When BaCa2ZnSi2O8 [P-3m1] is calculated with r²SCAN, the unit-cell volume (14 atoms) is 175.5 Å³ and the volume per atom is 12.53 Å³.

When GeHfO4 [P21/c, No. 14] is calculated with PET-OMAD-S+D3(BJ) (machine-learned potential), the conventional cell volume is 128.3 Å³, the number of formula units Z is 2 and the volume per atom is 10.69 Å³.